Calculated properties

Q: What does r2SCAN give for BiSc$_{7}$ (Fm$\bar{3}$m)?
A: The ratio of absorption cross-section to particle volume for a small sphere suspended in water at wavelengths of 400 to 700 nm is 23 μm²/μm³ and the ratio of absorption cross-section to particle volume for a small sphere suspended in water at wavelengths of 700 to 1350 nm is 5.8 μm²/μm³.